Simulation summary

Formula  Symmetry  Method  Result
Sr$_2$PtGe$_2$  C2/m, no. 12  r2SCAN  cell volume V 516.4 Å³; number of atoms in the cell 20
Sc$_2$Cu$_4$Ni$_2$Ge  C2/m, no. 12  SevenNet-0 (machine-learned potential)  unit cell volume 254.4 Å³; number of atoms in the cell 18
BaSr$_2$As$_2$  P$\bar{3}$m1, no. 164  r2SCAN  unit cell volume 182.5 Å³; number of formula units Z 1
BeZnPb$_2$As$_4$  I$\bar{4}$, no. 82  HSE06  conventional cell volume (16 atoms) 398.4 Å³
Mg$_5$ZnO$_6$  P31m, no. 157  PBEsol  cell volume V (12 atoms) 142.3 Å³
TiMo$_3$N$_4$  P$\bar{6}$m2, no. 187  r2SCAN-L  volume of the conventional unit cell (Z = 1) 80.07 Å³; volume per atom 10.01 Å³
Zr$_6$CuSn  Pm$\bar{3}$, no. 200  r2SCAN  conventional cell volume 169.8 Å³; number of formula units Z 1
Yb6Cl13  C2/c  r2SCAN  volume of the unit cell 1848 Å³; number of formula units Z 4
Rb$_2$HfGeO$_5$  Cmcm, no. 63  r2SCAN  unit cell volume (Z = 4) 544.0 Å³; volume per atom 15.11 Å³
Bi$_4$SnTe$_4$  C2/m, no. 12  PBEsol  unit cell volume 611.8 Å³; number of formula units Z 2
lithium tin trichloride  R3c, no. 161  HSE06  unit cell volume (hexagonal axes) 792.9 Å³; number of atoms in the cell 30
TaSi$_3$Ge$_4$  Pm, no. 6  PBEsol  unit cell volume 179.6 Å³; number of atoms in the cell 8; volume per atom 22.45 Å³
Ta$_2$VC$_2$  R$\bar{3}$m, no. 166  r2SCAN  volume of the conventional unit cell (hexagonal axes) 178.2 Å³; number of atoms in the cell 15; volume per atom 11.88 Å³
potassium sodium niobate  R3, no. 146  SevenNet-0 (machine-learned potential)  cell volume (hexagonal axes, 30 atoms) 399.9 Å³
ScCu$_3$  Fm$\bar{3}$m, no. 225  HISS  cell volume (16 atoms) 231.6 Å³
ZrCr$_2$AlC$_2$  P6$_3$/mmc, no. 194  PBEsol  unit cell volume (12 atoms) 141.1 Å³; volume per atom 11.76 Å³
CsCaSmCl$_6$  P$\bar{3}$1c, no. 163  r2SCAN+rVV10  cell volume (18 atoms) 640.3 Å³
Ta$_4$Nb$_4$NiPd$_3$  I4mm, no. 107  PBEsol  unit-cell volume (Z = 2) 389.7 Å³
WSi2  Fmmm  r2SCAN  cell volume V 161.0 Å³; number of atoms in the cell 12
TiVMn  P4/nmm, no. 129  r2SCAN  unit cell volume (6 atoms) 85.02 Å³
Li$_2$PdSn  F$\bar{4}$3m, no. 216  r2SCAN  cell volume V 254.2 Å³; number of atoms in the cell 16
Sc4GeSbTe2  P2/m  r2SCAN  unit cell volume (8 atoms) 195.9 Å³
MgMn$_2$Ge  Cmcm, no. 63  r2SCAN  volume of the conventional unit cell 252.2 Å³; number of formula units Z 4; volume per atom 15.76 Å³
Ba$_2$SrAs$_4$  Fdd2, no. 43  r2SCAN+rVV10  unit-cell volume (Z = 8) 1757 Å³; volume per atom 31.37 Å³
vanadium monoxide  P3m1, no. 156  r2SCAN+U+rVV10  unit cell volume 182.9 Å³; number of atoms in the cell 18
rutile tin dioxide  P4$_2$/mnm, no. 136  PBEsol, at 300 K with vibrations, on the crystal relaxed again in that  unit-cell volume (Z = 2) 73.62 Å³
Ca$_5$Rh$_9$B$_2$Bi$_2$  P$\bar{6}$m2, no. 187  r2SCAN  unit cell volume 315.9 Å³; number of formula units Z 1; volume per atom 17.55 Å³
rock-salt manganese sulfide  -  r2SCAN+rVV10  cell volume 136.3 Å³; number of atoms in the cell 8
scheelite-type scandium vanadate  -  HSE06  unit cell volume 250.4 Å³; number of atoms in the cell 24
CH$_4$N$_8$O$_4$  Pc, no. 7  r2SCAN+rVV10  unit cell volume (Z = 2) 329.5 Å³
CdPbO3  R32  PBE  unit cell volume (hexagonal axes, 30 atoms) 445.3 Å³
Bi2Cu(SeO3)4  P21/c  r2SCAN+U  unit cell volume 579.1 Å³; number of atoms in the cell 38